First-principles data

When Ti<sub>5</sub>Fe<sub>4</sub>Ga (P4/mmm) is calculated with r²SCAN, the states at the Fermi level is 0.55 per eV per atom.
We ran r2SCAN+U on a (011) slab of β-CoSO<sub>4</sub> (O termination above a half layer of Co and O, from the bulk band edges) and found that its surface ionization energy is 8.37 eV.
We ran TM on Hf<sub>2</sub>TaNbSi<sub>2</sub> (Pma2) (SL with (m, n) = (1, 1)) (remark: doubtful: it includes the strain energy of another functional's geometry) and found that its formation energy is -0.78 eV/atom.
When Sr<sub>2</sub>CrPt<sub>4</sub>Ge<sub>3</sub> (P-4m2) is calculated with r²SCAN, the elastic constant (C11) is 149 GPa, the elastic constant (C12) is 69.7 GPa, the elastic constant (C13) is 97.3 GPa, the elastic constant (C33) is 169 GPa, the elastic constant (C44) is 49.1 GPa and the elastic constant (C66) is 2.8 GPa.
We ran r²SCAN on Sr<sub>3</sub>Ce<sub>3</sub>NpN<sub>8</sub> (R-3m) and found that its largest spin moment within a sphere is 1.10 μB.
We ran r2SCAN+rVV10 on ilmenite-type TlSbO<sub>3</sub> (R-3) (T = 600 K) and found that its cubic forces at classical thermal displacements percent of harmonic is 20, its four phonon percent of heat carrying phonons scattering is 16 and its tunnelling percent of conductivity is 14.
When O-site S (S<sub>O</sub>) in C<sub>10</sub>H<sub>12</sub>CdN<sub>4</sub>O<sub>4</sub> (P-1) (Wyckoff 2i, x = 0.13, y = 0.29, z = 0.89, at equilibrium with the decomposition phases) is calculated with r2SCAN+rVV10 with HSE06 band edges (remark: further charges may be stable), the formation energy with Fermi level at valence band top (charge 0) is 1.75 eV.
We ran r2SCAN+rVV10 on Na<sub>4</sub>Ge<sub>2</sub>Se<sub>5</sub> (P-1) and found that its volume is 24.6 Å³/atom.
When Pb<sub>3</sub>Cu<sub>2</sub>I<sub>8</sub> (C2/m) is calculated with r2SCAN+rVV10, the mean Bader basin volume (Pb) is 26.7 Å³, the mean Bader basin volume (Cu) is 16.6 Å³ and the mean Bader basin volume (I) is 47.4 Å³.
When Al<sub>2</sub>CS (I-42d) is calculated with r²SCAN, the largest Pockels coefficient is 0.85 pm/V, the largest n3r is 12.5 pm/V and the largest n3r over the permittivity along the field is 1.30 pm/V.
We ran r²SCAN on CsLaMo<sub>2</sub>O<sub>8</sub> (P-3m1) and found that its energy above hull is 45 meV/atom, its cohesive energy is 5.81 eV/atom and its density is 3.59 g/cm³.
When a (211) slab of quadruple perovskite YCu<sub>3</sub>Cr<sub>4</sub>O<sub>12</sub> is calculated with HSE06, as a correction to r2SCAN+rVV10 (remark: from the mean of two faces 0.6 eV apart; a learned potential puts a cut that couldn't be used 0.15 J/m² lower), the surface ionisation energy by HSE06 is 6.67 eV and the surface electron affinity by HSE06 is 5.22 eV.
When RaMnTeO<sub>6</sub> (P312) (pressurized to 6 GPa) is calculated with DD-r2SCANH, the calculated band gap is 4.69 eV.
We ran r²SCAN on 4H-Ge (P6<sub>3</sub>/mmc) and found that its bulk modulus is 76 GPa. As measured, Ge (diamond, Fd-3m) has a bulk modulus of 75 GPa (single crystal, adiabatic).
When a vacant O site (Va<sub>O</sub>) in clinoenstatite (MgSiO<sub>3</sub>) (P2<sub>1</sub>/c) (4e Wyckoff site, (x, y, z) = (0.39, 0.22, 0.51)) is calculated with r2SCAN with HSE06 band edges (remark: further charges may be stable), the transition level above valence band (+2/0) is 3.15 eV, the transition level below conduction band (+2/0) is 3.57 eV, the transition level above valence band (0/-1) is 6.61 eV and the transition level below conduction band (0/-1) is 0.12 eV.
When BaAgScSe<sub>2</sub>S (Cmcm) is calculated with r²SCAN, the volume is 24.5 Å³/atom.